Pt₄PdLa₂Ge₃ [P4̄m2, no. 115] by r2SCAN meta-GGA -> imaginary part of the interband dielectric function at 0.5 eV 63, imaginary part of the interband dielectric function at 0.75 eV 32, imaginary part of the interband dielectric function at 1 eV 27, imaginary part of the interband dielectric function at 1.25 eV 20, imaginary part of the interband dielectric function at 1.5 eV 17, imaginary part of the interband dielectric function at 2 eV 15
NbMnAl2 [P4/mmm] by r2SCAN meta-GGA -> imaginary part of the interband dielectric function at 3 eV 17, imaginary part of the interband dielectric function at 5 eV 9.2
Ca3Mg2 [Fdd2] by r2SCAN meta-GGA -> imaginary part of the interband dielectric function at 0.5 eV 103, imaginary part of the interband dielectric function at 0.75 eV 37, imaginary part of the interband dielectric function at 1 eV 19, imaginary part of the interband dielectric function at 1.25 eV 11, imaginary part of the interband dielectric function at 1.5 eV 6.8, imaginary part of the interband dielectric function at 2 eV 4.2
Ga₇Ni₁₆Sc₆ [Fm3̄m, no. 225] by r2SCAN meta-GGA -> imaginary part of the interband dielectric function at 3 eV 13, imaginary part of the interband dielectric function at 5 eV 6.4
SnNiYb [Pnma, no. 62] by r2SCAN meta-GGA -> imaginary part of the interband dielectric function at 3 eV 9.0, imaginary part of the interband dielectric function at 5 eV 6.5
RuZrSc [Ima2, no. 46] by r2SCAN meta-GGA -> imaginary part of the interband dielectric function at 3 eV 17, imaginary part of the interband dielectric function at 5 eV 8.3
TiNiSi-type SnPtLa [Pnma, no. 62] by r2SCAN meta-GGA -> imaginary part of the interband dielectric function at 3 eV 11, imaginary part of the interband dielectric function at 5 eV 9.6
Li₁₅Ge₄ [I4̄3d, no. 220] by r2SCAN meta-GGA -> imaginary part of the interband dielectric function at 0.5 eV 18, imaginary part of the interband dielectric function at 0.75 eV 13, imaginary part of the interband dielectric function at 1 eV 11, imaginary part of the interband dielectric function at 1.25 eV 12, imaginary part of the interband dielectric function at 1.5 eV 17, imaginary part of the interband dielectric function at 2 eV 12
Ga₂AgRhLa [P4/nmm, no. 129] by r2SCAN meta-GGA -> imaginary part of the interband dielectric function at 0.5 eV 75, imaginary part of the interband dielectric function at 0.75 eV 45, imaginary part of the interband dielectric function at 1 eV 37, imaginary part of the interband dielectric function at 1.25 eV 26, imaginary part of the interband dielectric function at 1.5 eV 25, imaginary part of the interband dielectric function at 2 eV 15
Hf4SnGeN2 [P-6m2] by r2SCAN meta-GGA -> imaginary part of the interband dielectric function at 3 eV 15, imaginary part of the interband dielectric function at 5 eV 7.7
TiInPdTe₃ [P2₁/m, no. 11] by r2SCAN+rVV10 -> imaginary part of the interband dielectric function at 3 eV 14, imaginary part of the interband dielectric function at 5 eV 8.1
AlGa₂Pd₅Ca₂ [P4/mbm, no. 127] by r2SCAN meta-GGA -> imaginary part of the interband dielectric function at 0.5 eV 105, imaginary part of the interband dielectric function at 0.75 eV 61, imaginary part of the interband dielectric function at 1 eV 39, imaginary part of the interband dielectric function at 1.25 eV 29, imaginary part of the interband dielectric function at 1.5 eV 23, imaginary part of the interband dielectric function at 2 eV 11
Ti₃ZnN₂ [P6₃/mmc, no. 194] by r2SCAN meta-GGA -> imaginary part of the interband dielectric function at 0.5 eV 69, imaginary part of the interband dielectric function at 0.75 eV 46, imaginary part of the interband dielectric function at 1 eV 37, imaginary part of the interband dielectric function at 1.25 eV 43, imaginary part of the interband dielectric function at 1.5 eV 31, imaginary part of the interband dielectric function at 2 eV 19
GaPdSr [P2₁/c, no. 14] by r2SCAN meta-GGA -> imaginary part of the interband dielectric function at 3 eV 7.6, imaginary part of the interband dielectric function at 5 eV 4.2
Ni₇Zr₃As₄ [C2/m, no. 12] by r2SCAN meta-GGA -> imaginary part of the interband dielectric function at 0.5 eV 53, imaginary part of the interband dielectric function at 0.75 eV 33, imaginary part of the interband dielectric function at 1 eV 29, imaginary part of the interband dielectric function at 1.25 eV 28, imaginary part of the interband dielectric function at 1.5 eV 25, imaginary part of the interband dielectric function at 2 eV 20
Hg₂AsF₆ [C2/m, no. 12] by r2SCAN+rVV10 -> imaginary part of the interband dielectric function at 3 eV 0.05, imaginary part of the interband dielectric function at 5 eV 0.55
Cu₃RhCa₄ [Pmm2, no. 25] by r2SCAN meta-GGA -> imaginary part of the interband dielectric function at 3 eV 7.0, imaginary part of the interband dielectric function at 5 eV 3.1
Sc₄Sb₂PSe [P2/m, no. 10] by r2SCAN meta-GGA -> imaginary part of the interband dielectric function at 0.5 eV 4.5, imaginary part of the interband dielectric function at 0.75 eV 7.8, imaginary part of the interband dielectric function at 1 eV 9.2, imaginary part of the interband dielectric function at 1.25 eV 11, imaginary part of the interband dielectric function at 1.5 eV 11, imaginary part of the interband dielectric function at 2 eV 10
Ti2SnN [R3m] by r2SCAN meta-GGA -> imaginary part of the interband dielectric function at 3 eV 13, imaginary part of the interband dielectric function at 5 eV 12
Cu₂RuLa₂ [C2/m, no. 12] by r2SCAN meta-GGA -> imaginary part of the interband dielectric function at 3 eV 14, imaginary part of the interband dielectric function at 5 eV 5.9
GaBa₄Sb₄ [P4₂/nmc, no. 137] by r2SCAN+rVV10 -> imaginary part of the interband dielectric function at 0.5 eV 13, imaginary part of the interband dielectric function at 0.75 eV 4.6, imaginary part of the interband dielectric function at 1 eV 2.6, imaginary part of the interband dielectric function at 1.25 eV 3.5, imaginary part of the interband dielectric function at 1.5 eV 4.1, imaginary part of the interband dielectric function at 2 eV 6.3
PdNdGe₂ [Cmcm, no. 63] by r2SCAN meta-GGA -> imaginary part of the interband dielectric function at 3 eV 12, imaginary part of the interband dielectric function at 5 eV 8.5
Ni₄La₃Sb₄ [Immm, no. 71] by r2SCAN meta-GGA -> imaginary part of the interband dielectric function at 3 eV 9.8, imaginary part of the interband dielectric function at 5 eV 10
InNiPr [P6̄2m, no. 189] by r2SCAN meta-GGA -> imaginary part of the interband dielectric function at 0.5 eV 57, imaginary part of the interband dielectric function at 0.75 eV 37, imaginary part of the interband dielectric function at 1 eV 29, imaginary part of the interband dielectric function at 1.25 eV 25, imaginary part of the interband dielectric function at 1.5 eV 22, imaginary part of the interband dielectric function at 2 eV 25
ScMgPd [Cmcm] by r2SCAN meta-GGA -> imaginary part of the interband dielectric function at 0.5 eV 63, imaginary part of the interband dielectric function at 0.75 eV 42, imaginary part of the interband dielectric function at 1 eV 27, imaginary part of the interband dielectric function at 1.25 eV 24, imaginary part of the interband dielectric function at 1.5 eV 15, imaginary part of the interband dielectric function at 2 eV 11
Ir₂NiScB [P4/mmm, no. 123] by r2SCAN meta-GGA -> imaginary part of the interband dielectric function at 3 eV 17, imaginary part of the interband dielectric function at 5 eV 11
TiGeAs [P4/nmm, no. 129] by r2SCAN meta-GGA -> imaginary part of the interband dielectric function at 3 eV 28, imaginary part of the interband dielectric function at 5 eV 13
GaTi₆Sb₂ [P6̄2m, no. 189] by r2SCAN meta-GGA -> imaginary part of the interband dielectric function at 3 eV 14, imaginary part of the interband dielectric function at 5 eV 7.7
Tl8Pb [I4/mmm] by r2SCAN meta-GGA -> imaginary part of the interband dielectric function at 0.5 eV 83, imaginary part of the interband dielectric function at 0.75 eV 34, imaginary part of the interband dielectric function at 1 eV 27, imaginary part of the interband dielectric function at 1.25 eV 23, imaginary part of the interband dielectric function at 1.5 eV 20, imaginary part of the interband dielectric function at 2 eV 17
SnIr₂SrSb [P4/nmm, no. 129] by r2SCAN meta-GGA -> imaginary part of the interband dielectric function at 0.5 eV 71, imaginary part of the interband dielectric function at 0.75 eV 47, imaginary part of the interband dielectric function at 1 eV 31, imaginary part of the interband dielectric function at 1.25 eV 24, imaginary part of the interband dielectric function at 1.5 eV 18, imaginary part of the interband dielectric function at 2 eV 12
AlHfRh₂ [P4/mmm, no. 123] by r2SCAN meta-GGA -> imaginary part of the interband dielectric function at 0.5 eV 13, imaginary part of the interband dielectric function at 0.75 eV 17, imaginary part of the interband dielectric function at 1 eV 19, imaginary part of the interband dielectric function at 1.25 eV 24, imaginary part of the interband dielectric function at 1.5 eV 23, imaginary part of the interband dielectric function at 2 eV 14
Ni6AlSi [P4/mmm] by r2SCAN meta-GGA -> imaginary part of the interband dielectric function at 0.5 eV 51, imaginary part of the interband dielectric function at 0.75 eV 43, imaginary part of the interband dielectric function at 1 eV 47, imaginary part of the interband dielectric function at 1.25 eV 38, imaginary part of the interband dielectric function at 1.5 eV 31, imaginary part of the interband dielectric function at 2 eV 19